SrW$_2$O$_7$ [P-1, triclinic]; r2SCAN; magnetic moment per formula unit: 0.00 μB
FeCo$_2$Ni$_3$ [C2/m, monoclinic]; LDA (remark: another spin order may be lower); magnetic moment per formula unit: 7.6 μB
HgSbO$_3$ [P-31m, trigonal]; r2SCAN+rVV10; total magnetic moment: 0.00 μB per formula unit
Cs$_2$NiPdCl$_6$ [P4/mmm, tetragonal]; r2SCAN+U+rVV10; total magnetic moment: 0.00 μB per formula unit
Ni$_2$Pt$_3$Au$_2$ [I4/mmm, tetragonal]; r2SCAN (remark: the magnetic order is undecided); total spin moment per formula unit: 0.00 μB
Sc$_4$ZrN$_4$ [R-3m, rhombohedral]; r2SCAN; net magnetic moment: 0.00 μB per formula unit
TaCI [Pmmn, orthorhombic]; r2SCAN+rVV10; total spin moment per formula unit: 0.00 μB
Ce$_2$IrFeSi$_2$ [P-4m2, tetragonal]; PBEsol (remark: another spin order may be lower); magnetic moment: 1.36 μB per formula unit